Simulation summary

MgH<sub>2</sub> [Pbca]
functional: r²SCAN
electron density of states mass: 0.66 m_e
effective density of conduction states at 300 K: 1.3e+19 per cm³
distance to the next conduction band: 0.43 eV
hole mass: 0.73 m_e
hole density of states mass: 1.3 m_e
effective density of valence states at 300 K: 3.6e+19 per cm³